Computed values

Compound; Symmetry; Theory; Result
Rh2In3; Immm, #71; r2SCAN meta-GGA; "number of electrons in occupied 4d states per Rh atom 8.5; band center ε_4d − EF of occupied Rh states -2.40 eV; number of electrons in occupied 5s states per In atom 1.0; band center ε_5s − EF of occupied In states -6.08 eV; number of electrons in occupied 5p states per In atom 1.9; band center ε_5p − EF of occupied In states -3.82 eV"
Y2NiIr4Si3; P-4m2, #115; r2SCAN meta-GGA; "number of electrons in occupied 4d states per Y atom 2.0; band center ε_4d − EF of occupied Y states -3.07 eV; number of electrons in occupied 3d states per Ni atom 8.8; band center ε_3d − EF of occupied Ni states -2.07 eV; number of electrons in occupied 5d states per Ir atom 8.1; band center ε_5d − EF of occupied Ir states -3.50 eV"
Ba12GaSi3S20; Pm, #6; r2SCAN+rVV10; "number of electrons in occupied 3p states per S atom 5.1; S 3p-band center vs. VBM (occupied states) -1.87 eV"
Zr5Pd; Cmmm; r2SCAN meta-GGA; "number of electrons in occupied 4d states per Zr atom 3.1; band center ε_4d − EF of occupied Zr states -1.48 eV; number of electrons in occupied 4d states per Pd atom 9.2; band center ε_4d − EF of occupied Pd states -3.87 eV"
Ba3Fe2RhO9; P-3m1; r2SCAN+U; "number of electrons in occupied 2p states per O atom 5.1; O 2p-band center vs. VBM (occupied states) -2.03 eV"
AgMn2InSe4; I-42m; r2SCAN+rVV10; "number of electrons in occupied 4d states per Ag atom 9.8; Ag 4d-band center vs. VBM (occupied states) -2.92 eV; number of electrons in occupied 3d states per Mn atom 5.3; Mn 3d-band center vs. VBM (occupied states) -2.49 eV; number of electrons in occupied 5s states per In atom 1.0; In 5s-band center vs. VBM (occupied states) -6.28 eV"
Yb2O2(CO3); Cmcm, #63; r2SCAN meta-GGA; "number of electrons in occupied 2p states per O atom 4.8; O 2p-band center vs. VBM (occupied states) -3.14 eV"
La3FeSiS7; P6_3, #173; r2SCAN meta-GGA; "number of electrons in occupied 5d states per La atom 1.7; number of electrons in occupied 4f states per La atom 0.2; La 4f-band center vs. VBM (occupied states) -2.92 eV; number of electrons in occupied 3d states per Fe atom 6.7; Fe 3d-band center vs. VBM (occupied states) -2.06 eV; number of electrons in occupied 3p states per Si atom 2.1"
NiCu2Au; Pmmm; r2SCAN meta-GGA; "number of electrons in occupied 3d states per Ni atom 9.0; band center ε_3d − EF of occupied Ni states -1.20 eV; number of electrons in occupied 3d states per Cu atom 9.8; band center ε_3d − EF of occupied Cu states -2.62 eV; number of electrons in occupied 5d states per Au atom 9.7; band center ε_5d − EF of occupied Au states -4.92 eV"
PbInBr2Cl; Cmcm, #63; r2SCAN+rVV10; "number of electrons in occupied 4p states per Br atom 5.4; Br 4p-band center vs. VBM (occupied states) -2.20 eV; number of electrons in occupied 3p states per Cl atom 5.4; Cl 3p-band center vs. VBM (occupied states) -2.91 eV"
SnSe; I4mm, #107; r2SCAN+rVV10; "number of electrons in occupied 5s states per Sn atom 1.9; Sn 5s-band center vs. VBM (occupied states) -6.31 eV; number of electrons in occupied 5p states per Sn atom 1.8; number of electrons in occupied 4p states per Se atom 4.5; Se 4p-band center vs. VBM (occupied states) -3.57 eV"
RbInP2Se7; C2; r2SCAN+rVV10; "number of electrons in occupied 4p states per Rb atom 6.0; Rb 4p-band center vs. VBM (occupied states) -10.64 eV; number of electrons in occupied 5s states per In atom 1.0; In 5s-band center vs. VBM (occupied states) -5.83 eV; number of electrons in occupied 5p states per In atom 1.6; number of electrons in occupied 3p states per P atom 3.0"
Ca(OH)Br; P6_3mc, #186; r2SCAN meta-GGA; "number of electrons in occupied 2p states per O atom 5.2; O 2p-band center vs. VBM (occupied states) -2.39 eV; number of electrons in occupied 1s states per H atom 0.3; H 1s-band center vs. VBM (occupied states) -5.01 eV; number of electrons in occupied 4p states per Br atom 5.7; Br 4p-band center vs. VBM (occupied states) -1.20 eV"
Ti5Au2C3; R-3m, #166; r2SCAN meta-GGA; "number of electrons in occupied 3d states per Ti atom 2.8; band center ε_3d − EF of occupied Ti states -2.56 eV; number of electrons in occupied 5d states per Au atom 9.6; band center ε_5d − EF of occupied Au states -4.74 eV; number of electrons in occupied 2p states per C atom 3.4; band center ε_2p − EF of occupied C states -3.38 eV"
PtCuZn; P3m1, #156; r2SCAN meta-GGA; "number of electrons in occupied 5d states per Pt atom 9.3; band center ε_5d − EF of occupied Pt states -3.31 eV; number of electrons in occupied 3d states per Cu atom 9.8; band center ε_3d − EF of occupied Cu states -2.75 eV; number of electrons in occupied 3d states per Zn atom 10; band center ε_3d − EF of occupied Zn states -7.52 eV"
LiTlGa2Cl8; R-3, #148; r2SCAN+rVV10; "number of electrons in occupied 3p states per Cl atom 5.4; Cl 3p-band center vs. VBM (occupied states) -1.28 eV"
Pt8Ga2Ge; C2/m; r2SCAN meta-GGA; "number of electrons in occupied 5d states per Pt atom 9.0; band center ε_5d − EF of occupied Pt states -3.25 eV; number of electrons in occupied 4s states per Ga atom 1.2; band center ε_4s − EF of occupied Ga states -7.74 eV; number of electrons in occupied 4p states per Ga atom 2.3; band center ε_4p − EF of occupied Ga states -4.66 eV"
Ba4SnSbO; Cmcm, #63; r2SCAN+rVV10; "number of electrons in occupied 5s states per Sb atom 1.8; band center ε_5s − EF of occupied Sb states -7.99 eV; number of electrons in occupied 5p states per Sb atom 4.8; band center ε_5p − EF of occupied Sb states -1.19 eV; number of electrons in occupied 2p states per O atom 5.3; band center ε_2p − EF of occupied O states -2.90 eV"
Y2InS; R3m; r2SCAN+rVV10; "number of electrons in occupied 4d states per Y atom 2.1; band center ε_4d − EF of occupied Y states -2.55 eV; number of electrons in occupied 5s states per In atom 1.3; band center ε_5s − EF of occupied In states -5.06 eV; number of electrons in occupied 5p states per In atom 2.2; band center ε_5p − EF of occupied In states -1.48 eV"
Ag2CdPdF6; C2/m, #12; r2SCAN meta-GGA; "number of electrons in occupied 2p states per F atom 5.7; F 2p-band center vs. VBM (occupied states) -4.25 eV"
Zn4P6N12S; I-43m, #217; r2SCAN meta-GGA; "number of electrons in occupied 3d states per Zn atom 10; Zn 3d-band center vs. VBM (occupied states) -5.04 eV; number of electrons in occupied 3p states per P atom 1.4; P 3p-band center vs. VBM (occupied states) -6.69 eV; number of electrons in occupied 2p states per N atom 4.5; N 2p-band center vs. VBM (occupied states) -3.56 eV"
K2Pb3Br8; C2/m, #12; r2SCAN+rVV10; "number of electrons in occupied 3p states per K atom 6.0; K 3p-band center vs. VBM (occupied states) -12.23 eV; number of electrons in occupied 6s states per Pb atom 2.0; Pb 6s-band center vs. VBM (occupied states) -6.21 eV; number of electrons in occupied 6p states per Pb atom 1.4; number of electrons in occupied 4p states per Br atom 5.5"
SnHF3; P21/c; r2SCAN+rVV10; "number of electrons in occupied 2p states per F atom 5.6; F 2p-band center vs. VBM (occupied states) -4.32 eV"
SrPdGe; I4_1md, #109; r2SCAN meta-GGA; "number of electrons in occupied 4d states per Pd atom 9.4; band center ε_4d − EF of occupied Pd states -3.17 eV; number of electrons in occupied 4s states per Ge atom 1.6; band center ε_4s − EF of occupied Ge states -8.38 eV; number of electrons in occupied 4p states per Ge atom 3.3; band center ε_4p − EF of occupied Ge states -2.15 eV"
FeCo8; I4/mmm, #139; r2SCAN meta-GGA; "number of electrons in occupied 3d states per Fe atom 6.7; band center ε_3d − EF of occupied Fe states -3.07 eV; number of electrons in occupied 3d states per Co atom 7.8; band center ε_3d − EF of occupied Co states -2.89 eV"
Tl3Y2PuTe6; C2/m, #12; r2SCAN+rVV10; "number of electrons in occupied 6s states per Tl atom 1.9; Tl 6s-band center vs. VBM (occupied states) -5.07 eV; number of electrons in occupied 6p states per Tl atom 1.0; number of electrons in occupied 4d states per Y atom 1.8; number of electrons in occupied 6d states per Pu atom 2.1; number of electrons in occupied 5f states per Pu atom 5.4"
C13H8ClF2NO; P-1, #2; r2SCAN+rVV10; "number of electrons in occupied 2p states per N atom 3.8; N 2p-band center vs. VBM (occupied states) -6.20 eV; number of electrons in occupied 3p states per Cl atom 5.1; Cl 3p-band center vs. VBM (occupied states) -3.31 eV; number of electrons in occupied 2p states per F atom 5.3; F 2p-band center vs. VBM (occupied states) -6.13 eV"
CsCuPuS3; Cmcm, #63; r2SCAN+rVV10; "number of electrons in occupied 5p states per Cs atom 6.0; Cs 5p-band center vs. VBM (occupied states) -8.34 eV; number of electrons in occupied 3d states per Cu atom 9.6; Cu 3d-band center vs. VBM (occupied states) -2.18 eV; number of electrons in occupied 6d states per Pu atom 2.5; number of electrons in occupied 5f states per Pu atom 5.1"
BaCaAuTe3; Cmcm, #63; r2SCAN+rVV10; "number of electrons in occupied 5p states per Te atom 5.0; band center ε_5p − EF of occupied Te states -1.84 eV"
La3Rh4Sn4; I-43m, #217; r2SCAN meta-GGA; "number of electrons in occupied 5s states per Sn atom 1.4; band center ε_5s − EF of occupied Sn states -8.06 eV; number of electrons in occupied 5p states per Sn atom 2.6; band center ε_5p − EF of occupied Sn states -3.04 eV"
Lu3HgN; Pm-3m, #221; r2SCAN meta-GGA; "number of electrons in occupied 2p states per N atom 4.1; band center ε_2p − EF of occupied N states -4.34 eV"
FrPd2Cl8; P2/m; r2SCAN+rVV10; "number of electrons in occupied 4d states per Pd atom 8.4; band center ε_4d − EF of occupied Pd states -3.39 eV; number of electrons in occupied 3p states per Cl atom 5.3; band center ε_3p − EF of occupied Cl states -2.08 eV"